{"compound": "HfTi3O8", "space_group": "P-1", "method": "r2SCAN", "formation energy per atom [eV/atom]": -3.40}
{"compound": "Ca3MgIn3", "space_group": "No. 12", "method": "r2SCAN", "density of states at the Fermi energy [per eV per atom]": 0.64}
{"compound": "ordered MgSe0.75S0.25(010) surface", "space_group": "No. 31", "system": "outermost layer Mg2SeS, subsurface Mg2Se2", "method": "r2SCAN+rVV10", "outward relaxation of surface Mg atoms relative to the slab center [Å]": -0.50, "outward relaxation of surface S atoms relative to the slab center [Å]": 0.06, "outward relaxation of surface Se atoms relative to the slab center [Å]": 0.21}
{"compound": "Pd2Cu3Au3", "space_group": "No. 10", "method": "MACE-MPA-0 (machine-learned potential)", "lowest optical phonon frequency at Γ (imaginary shown as negative) [cm-1]": 30.17}